Computed values

At the phonons at Γ and the response to a field (r2SCAN) level, cubic PtSnSe in P213 (temperature: 600, bands: hse06, carriers: holes, doping: 19) shows a static relative permittivity supplied to AMSET of 29.0 and an effective energy of the polar optical phonons of 21 meV. At the phonons at Γ and the response to a field (r2SCAN) level, Li2SnS3 in Cc shows a static relative permittivity supplied to AMSET of 7.5 and an effective energy of the polar optical phonons of 38 meV.